r²SCAN run on TiPd3Be2 in P4/mmm finished: DOS(EF) = 0.28 per eV per atom